r2SCAN+rVV10, harmonic, at constant volume predicts that rhombohedral CdIn3Sb3Te (R3m) (element: Te) has a harmonic heat capacity C_V at 298 K (r2SCAN) of 193.6 J/(mol K).

r2SCAN gives tetragonal Ce4PaP5 (cerium protactinium phosphide) (I4/m) an energy above hull (E_hull) of 10 meV atom⁻¹, a cohesive energy of the solid of 5.62 eV/atom, a DOS at the Fermi level of 0.70 per eV per atom, an unrenormalized Sommerfeld coefficient γ_0 of 16.6 mJ/(mol K²), a ρ_calc of 6.27 g cm⁻³ and a spin-orbit-corrected formation energy per atom of -1.703 eV/atom.

r2SCAN, harmonic, at constant volume gives LiNbO3-type MgSnO3 a harmonic heat capacity C_V at 298 K (r2SCAN) of 92.5 J/(mol K).

r2SCAN+U gives tetragonal Sr3FeRuO7 (strontium iron ruthenium oxide) (I4mm) an energy above hull (E_hull) of 40 meV atom⁻¹, a DOS at the Fermi level of 0.09 per eV per atom, an unrenormalized Sommerfeld coefficient γ_0 of 2.4 mJ/(mol K²) and a ρ_calc of 5.59 g cm⁻³.

PBEsol+DMFT predicts that a (100) slab of tetragonal SrLaNiO4 (strontium lanthanum nickel oxide) (I4mm) (film thickness 3.8 Å) has a γ_el of 60.893 mJ/(mol K²).

PBEsol+DMFT predicts that monoclinic Co2Ni3Al2 intermetallic (C2/m) has a γ_el of 45.045 mJ/(mol K²).

r2SCAN+rVV10 gives a-AsTeSe (atomic ratio As:Te:Se = 5:50:45) (remark: a learned potential made the glass) a phonon entropy at room temperature of 5.82 k_B per atom and a vibrational zero-point energy of 19.8 meV atom⁻¹.

PBEsol+DMFT predicts that tetragonal Ni3P2 (nickel phosphide) (P-4m2) (constrained to the Rh3P2 lattice) has a γ_el of 10.840 mJ/(mol K²).

r2SCAN gives monoclinic Na5InS4 (sodium indium sulfide) (P2_1/m) a phonon entropy S_ph(50 K) of 36 J/(mol K), a phonon entropy S_ph(100 K) of 114 J/(mol K), a phonon entropy S_ph(200 K) of 244 J/(mol K), a phonon entropy S_ph(298 K) of 335 J/(mol K), a phonon entropy S_ph(600 K) of 503 J/(mol K) and a phonon entropy S_ph(1000 K) of 629 J/(mol K).

r2SCAN predicts that TiVMo2 (F-43m) has an energy above hull (E_hull) of 52 meV atom⁻¹, a cohesive energy of the solid of 5.23 eV/atom, a DOS at the Fermi level of 0.88 per eV per atom, an unrenormalized Sommerfeld coefficient γ_0 of 8.32 mJ/(mol K²) and a ρ_calc of 7.88 g cm⁻³.

r2SCAN gives La2Y3Sn4 (P21/c) an energy above hull (E_hull) of 0.0 meV atom⁻¹, a cohesive energy of the solid of 4.65 eV/atom, a DOS at the Fermi level of 0.52 per eV per atom, an unrenormalized Sommerfeld coefficient γ_0 of 11.07 mJ/(mol K²), a ρ_calc of 6.24 g cm⁻³ and a spin-orbit-corrected formation energy per atom of -0.961 eV/atom.

PET-MAD, harmonic, on a structure that the potential relaxed and DFT didn't predicts that Mg5CBi2 (Cmcm) has a MLIP ratio of the top to the bottom of the first phonon gap (1 if gapless) of 1.29, a ZPE (MLIP) of 38.3 meV atom⁻¹ and a vibrational entropy at 298 K from a machine-learning potential of 268.0 J/(mol K).